Calculated properties

* CsCuGeSe3 [P4cc]: HSE06 magnetic moment 0.0 μB/atom
* Be2Si2Bi3Sb [C2]: PBEsol V/N 26 Å3/atom
* Bi3O3(PO4) [C2/m]: r2SCAN electron mass 8° off the c-axis 0.40 m0, effective mass of electrons at an angle of 8° to the normal of the (100) plane 0.43 m0, electron mass parallel to the b-axis 1.6 m0
* orthorhombic SrLa2Ga4 [Immm]: r2SCAN CIELAB lightness L* 78, a* coordinate in CIELAB color space -4, b* value 6, CIELAB chroma 7
* orthorhombic Bi24Sb2O41 [P222]: r2SCAN E_f -1.3 eV/atom
* ZrVSe2Te2 [P2/m], on the lattice of ZrHfSe2Te2: HSE06 magnetic moment 0.2 μB/atom
* SrTe2F10 [C2/c], holes: r2SCAN+SOC S at carrier concentration 1e+18 cm⁻³ and T = 900 K 824 μV/K, S at carrier concentration 1e+19 cm⁻³ and T = 900 K 625 μV/K, S at carrier concentration 1e+20 cm⁻³ and T = 900 K 427 μV/K, S at carrier concentration 1e+21 cm⁻³ and T = 900 K 228 μV/K
* orthorhombic BaAg2SiTe4 [I222]: HSE06 theoretical band gap Eg 0.2 eV
* monoclinic Ag2HgGeSe3Te [Cm]: LDA B0 52 GPa
* tetragonal Ba2ScO3F [I4mm], n-type conduction: HSE06+SOC maximum PF/τ at 300 K 3.1 ×10¹⁰ W/(m K² s), maximum PF/τ at 600 K 8.4 ×10¹⁰ W/(m K² s), maximum PF/τ at 900 K 15 ×10¹⁰ W/(m K² s)
* monoclinic Ag2VO(P2O7) [P21/c]: r2SCAN+U saturation magnetic polarisation Js 0.036 T
* tetragonal CaThH4 [P4/mmm], spin-orbit: if heavy: the Boltzmann equation for a metal (r2SCAN, scaled by Ziman's formula, with PBEsol's spin-orbit correction) Ziman resistivity ρe-ph at T = 77 K (r²SCAN plus SOC correction, if any) 3.67 micro-ohm cm
* orthorhombic Ti3Nb3Ge4 [Amm2]: r2SCAN B0 165 GPa
* monoclinic thionyl fluoride [P21/c], under 1 GPa pressure: LDA theoretical band gap Eg 4.9 eV
* triclinic C20H12N2O2 [P-1]: r2SCAN+rVV10 second-order elastic constant C24 0.0 GPa, second-order elastic constant C25 0.5 GPa, second-order elastic constant C26 15.0 GPa, second-order elastic constant C34 6.4 GPa, second-order elastic constant C35 -8.3 GPa, second-order elastic constant C36 -3.8 GPa
* rhombohedral IrCoNi2Si8 [R-3m], under 6 GPa pressure: r2SCAN-L density of electronic states g(E) within roughly 0.4 eV on either side of the Fermi level 0.192 states/eV per atom
* triclinic C12H20Ca2CuN6O22 [P-1]: r2SCAN+rVV10 hole effective mass mh* at 20° from [010] 20 m0
* Tl3Ce2ScS6 [C2/m]: r2SCAN+rVV10 cohesive energy 4.84 eV/atom, ρ_calc 5.94 g/cc, SOC-corrected formation energy -1.595 eV/atom
* hexagonal cesium platinide [P63/mmc]: r2SCAN shifted to the HSE06 gap theoretical onset–gap separation (E_onset − E_gap) 0.02 eV, direct optical absorption onset E_onset at 10 μm⁻¹ 2.62 eV, direct absorption coefficient at 589 nm 0.00 per μm, ideal PCE at 0.5 μm absorber thickness (direct transitions only) 10.8 %
* orthorhombic Mg3MoAs4 [Pmn21]: HSE06 (remark: without LO-TO splitting) highest phonon wavenumber at q = 0 (without LO–TO splitting) 321 1/cm
* Sr2MnAs2 [Ibam]: r2SCAN+rVV10 and PBEsol+U low-frequency dielectric constant 16
* trigonal RbCu2RhCl8 [P-3]: r2SCAN+rVV10 electron mass m* in the basal (ab) plane 5.7 m0, electron m* (∥ c) 4.5 m0
* orthorhombic Bi3AlTe6 [Cmc21]: r2SCAN+SOC valence-band spin splitting 69 meV, VB spin-splitting coefficient α 1.0 eV Å, conduction-band spin splitting 79 meV, spin-splitting coefficient αCB 1.2 eV Å
* hexagonal neodymium heptatantalate [P-6c2]: r2SCAN (remark: 4f levels left out) ΔE_hull 0.0 meV atom⁻¹, ρ_calc 8.47 g/cc, SOC-corrected formation energy -3.177 eV/atom
* monoclinic Sc8HfZr2 [C2/m]: r2SCAN DOS at the Fermi level (SOC included) 1.32 per eV per atom, spin-orbit-corrected cohesive energy E_coh 4.41 eV/atom
* tetragonal Ba2SrSn2 [P4/mbm]: r2SCAN plasma energy 1.62 eV, RMS Fermi velocity 2.24 ×10⁵ m/s, λ × ρ0 44.3 ×10⁻¹⁶ Ω m², minimum plasma frequency 1.21 eV, largest principal value of ωp 2.23 eV, resistivity–mean free path product along the best axis 24.7 ×10⁻¹⁶ Ω m²
* rhombohedral AuOF [R-3], T = 300 K: r2SCAN grain-interior phonon thermal conductivity parallel to a at 100 nm grain size 1.8 W m⁻¹ K⁻¹, phonon thermal conductivity in the b direction inside one 100 nm grain 1.8 W m⁻¹ K⁻¹, lattice thermal conductivity along the c axis within a single 100 nm grain 1.6 W m⁻¹ K⁻¹
* cubic Ba2YHfO6 [Fm-3m]: r2SCAN real part of the dielectric function at 633 nm 2.7, dielectric loss factor ε″ at 633 nm wavelength 0.11
* trigonal CdMnS2 [P3m1]: r2SCAN elastic shear modulus 17 GPa, modulus of elasticity in tension 47 GPa
* orthorhombic VRhPd2 [Pmmn]: r2SCAN V 3d partial density of states at the Fermi level per eV per V atom 0.78, Rh 4d partial density of states at the Fermi level per eV per Rh atom 0.63, Pd 4d partial density of states at the Fermi level per eV per Pd atom 0.29
* cubic NaRa4Bi3O12 [Im-3m]: r2SCAN+SOC valence-band spin splitting 0.00 meV, VB spin-splitting coefficient α 0.00 eV Å, conduction-band spin splitting 0.00 meV, spin-splitting coefficient αCB 0.00 eV Å
* cubic LiLaPdSn [F-43m]: r2SCAN r2SCAN-calculated gap in the absence of spin-orbit effects 0.30 eV